SrInGaS4 in I222 was studied in PET-MAD-S 1.6 (machine-learned potential), where its unit cell volume (Z = 2) equals 349.9 Å³.
TiWO5 in I4mm was studied in DFT-PBE, where its unit cell volume (14 atoms) equals 248.8 Å³.
Within DFT-PBE, wurtzite GaN in P63mc is found to have a volume of the conventional unit cell of 48.60 Å³, a number of atoms in the cell of 4 and a volume per atom of 12.15 Å³.
Ba4Ta2O9 in P63/m was studied in DFT-HSE06, where its unit cell volume equals 531.0 Å³ and its number of formula units Z equals 2.